SnPb3F4Br4 (space group Cm, monoclinic)
functional: r2SCAN+rVV10
remark: doubtful: the cells may differ in a second way, such as a distortion that only some of them made, so their differences needn't come from the stated change
cell volume V (Z = 2): 632.9 Å³
volume per atom: 26.37 Å³

Ba2PbSnO6 (barium lead tin oxide) (space group P4/mmm, tetragonal)
functional: SevenNet-0 (machine-learned potential)
unit cell volume (Z = 1): 156.1 Å³

BaAg3Pb (space group I4mm)
functional: LDA
unit-cell volume (10 atoms): 249.9 Å³

intermetallic FePd3Pt4 (space group C2/m, monoclinic)
functional: r2SCAN
volume of the unit cell: 237.9 Å³
number of formula units Z: 2